According to r2SCAN+rVV10, monoclinic In4I4Br (No. 12) has an In-5s N(EF) per eV per In atom of 0.48, an In-5p N(EF) per eV per In atom of 0.079, an I-5p N(EF) per eV per I atom of 0.41 and a Br-4p N(EF) per eV per Br atom of 0.34.
At the DFT (r2SCAN) level, orthorhombic Ba2NiCoN2 (No. 47) shows a Ba-5d N(EF) per eV per Ba atom of 0.14, a Ni-3d N(EF) per eV per Ni atom of 0.64, a Co-3d N(EF) per eV per Co atom of 0.21 and a N-2p N(EF) per eV per N atom of 0.21.
At the DFT (r2SCAN) level, monoclinic Fe2Ni8Rh (No. 12) shows a Fe-3d N(EF) per eV per Fe atom of 0.50, a Ni-3d N(EF) per eV per Ni atom of 0.88 and a Rh-4d N(EF) per eV per Rh atom of 0.49.
At the DFT (r2SCAN) level, rhombohedral NaCd4As3 (No. 166) shows a Cd-4d N(EF) per eV per Cd atom of 0.00, an As-4s N(EF) per eV per As atom of 0.00 and an As-4p N(EF) per eV per As atom of 0.011.
At the DFT (r2SCAN) level, orthorhombic IrAlSi (No. 31) shows an Ir-5d N(EF) per eV per Ir atom of 0.28, an Al-3p N(EF) per eV per Al atom of 0.17 and a Si-3p N(EF) per eV per Si atom of 0.22.
At the DFT (r2SCAN) level, ScMn2GeC (Cmcm) shows a Sc-3d N(EF) per eV per Sc atom of 0.23, a Mn-3d N(EF) per eV per Mn atom of 0.54, a Ge-4s N(EF) per eV per Ge atom of 0.018, a Ge-4p N(EF) per eV per Ge atom of 0.17 and a C-2p N(EF) per eV per C atom of 0.18.
At the DFT (r2SCAN) level, orthorhombic IrPdGe2 (No. 31) shows an Ir-5d N(EF) per eV per Ir atom of 0.20, a Pd-4d N(EF) per eV per Pd atom of 0.072, a Ge-4s N(EF) per eV per Ge atom of 0.025 and a Ge-4p N(EF) per eV per Ge atom of 0.12.
According to DFT (r2SCAN), rhombohedral Ca3Pd8In (No. 160) has a Ca-3d N(EF) per eV per Ca atom of 0.11, a Pd-4d N(EF) per eV per Pd atom of 0.46, an In-5s N(EF) per eV per In atom of 0.047 and an In-5p N(EF) per eV per In atom of 0.19.